DFT results

- Mn6Cr2Zr3Hf in R3m: DFT-LDA (remark: doubtful: it includes the strain energy of another functional's geometry) enthalpy of mixing ΔH_mix from the R-3m end members Zr2CrMn3 and Hf2CrMn3 0.475 meV/atom